We ran DFT (r2SCAN) on tetragonal Mg2Pt4ZnSi3 (space group P-4m2) and found that its reflectance (450 nm) is 55 %, its reflectance (550 nm) is 60 %, its reflectance (633 nm) is 62 % and its reflectance (650 nm) is 62 %.

We ran DFT (PBEsol) on VSeTe (space group C2/m) and found that its lowest optical phonon at the zone centre (negative if imaginary) is 81.03 cm⁻¹.

When Zr5Rh (space group P4/mmm) is calculated with DFT (r2SCAN), the mean Bader charge (Zr) is 0.38 e and the mean Bader charge (Rh) is -1.72 e.

We ran hybrid DFT (HSE06) on orthorhombic HfV2O6 (space group Pbcn) (remark: the magnetic order is undecided) and found that its net moment is 0.22 μB per atom.

We ran DFT (r2SCAN) on rhombohedral NiTeSe2 (space group R-3m) and found that its field gradient Vzz (Se) is 11.2 ×10²¹ V/m² and its field gradient's asymmetry (Se) is 0.00.

We ran r2SCAN+rVV10 on a film of tetragonal Hf5Te4 (110) on orthorhombic Sb2S3 (100) (remark: this method failed a lab check: work of separation) and found that its work of separation is 0.69 J/m².

We ran DFT (r2SCAN) on orthorhombic ZrRuP and found that its unscreened plasma energy of free electrons is 2.93 eV, its least unscreened plasma energy over polarisations is 2.67 eV, its lowest plasmon is 21.28 eV, its sunlight absorbed by an opaque piece is 48 %, its daylight through a 10 nm film is 21 % and its width of hyperbolic range is 0.00 eV.

We ran hybrid DFT (HSE06) on orthorhombic InSbTe3 (space group Pnma) and found that its computed least direct gap is 1.21 eV, its computed band gap with spin-orbit coupling is 0.79 eV and its computed least direct gap with spin-orbit coupling is 1.07 eV.

When tetragonal TaPt3Al2 (space group P4/mmm) is calculated with DFT (r2SCAN), the field gradient's asymmetry (Ta) is 0.00, the field gradient Vzz (Al) is -0.56 ×10²¹ V/m² and the field gradient's asymmetry (Al) is 0.00.

When BaAlBO4 (space group Cm) is calculated with DFT (r2SCAN) (remark: signs depend on the cell's orientation), the Pockels coefficient (r51) is -2.21 pm/V, the Pockels coefficient (r13) is -1.86 pm/V, the Pockels coefficient (r31) is -1.81 pm/V and the Pockels coefficient (r53) is -0.99 pm/V.

We ran r2SCAN+rVV10 on tetragonal TlCl2 (space group I41/a) and found that its isochoric specific heat at 298 K is 0.261 J/(g K).

When a neutral Ba vacancy defect (VBa) (site 1 of 2) in rhombohedral Ba2RhNi (space group R3m) (28-site supercell) is calculated with SOGGA, the density of states within about 0.4 eV of the Fermi level is 1.203 states/eV per atom, the spin polarisation near the Fermi level is 2.24 %, the net spin moment of the cell is 2.105 μB and the largest spin moment on one atom is 0.044 μB.